trigonal ZnCd3STe3 (P3m1) by PBEsol → lowest zone-centre optic mode frequency (negative when imaginary) 22.70 1/cm
orthorhombic In4P3Sb (Amm2), -0.75% biaxial strain in the (100) plane by r2SCAN → lowest zone-centre optic mode frequency (negative when imaginary) 36.34 1/cm
orthorhombic V2Ni (Fmmm), +2% biaxial strain in the (010) plane, other dimensions held by MEAM (force field) (remark: doubtful: it relaxed to a cell whose proportions differ from the given one's by over 8%) → lowest zone-centre optic mode frequency (negative when imaginary) 111.8 1/cm
Ru5Ga (Cmmm), on the lattice of Fe5Ga by PBEsol → lowest zone-centre optic mode frequency (negative when imaginary) 102.2 1/cm